Cs2MnF5 [P4/mmm]; r²SCAN+U; unit cell volume (Z = 1) 173.8 Å³
H-phase CSTi2; optB86b-vdW; unit cell volume 98.64 Å³; number of formula units Z 2; volume per atom 12.33 Å³
triclinic OSY [#1]; SevenNet-0 (machine-learned potential); volume of the unit cell 217.4 Å³; number of formula units Z 4; volume per atom 18.11 Å³
tetragonal CCo6NZn2 [#123]; DFT (r2SCAN); cell volume (10 atoms) 103.0 Å³
Li2S5O16 [C2/c]; DFT (r2SCAN); unit-cell volume (Z = 4) 1197 Å³
rhombohedral rubidium oxide (Rb2O) [#166]; HSE06+D3; unit cell volume (hexagonal axes) 267.4 Å³; number of atoms in the cell 9; volume per atom 29.71 Å³
monoclinic KMo5O13 [#4]; r²SCAN+U; unit cell volume (Z = 2) 503.9 Å³
tetragonal AgGa6Sr [#123]; hybrid DFT (HSE06); conventional cell volume (Z = 1) 165.1 Å³
tetragonal Rb4SeTe [#123]; r²SCAN+D4; cell volume V 283.1 Å³; number of formula units Z 1; volume per atom 47.18 Å³
tetragonal Au5Ir4Ni [#123]; SevenNet-0 (machine-learned potential); unit cell volume (10 atoms) 156.9 Å³
monoclinic BaO6W2 [#12]; r²SCAN+U; volume of the unit cell (Z = 2) 281.9 Å³
(NH4)2Mg3(SO4)3(OH)2·2H2O [Cmc21]; r²SCAN+rVV10; unit cell volume (152 atoms) 1307 Å³